Simulation summary

* C14H15NO3 (P21): r2SCAN+rVV10 C46 1.2 GPa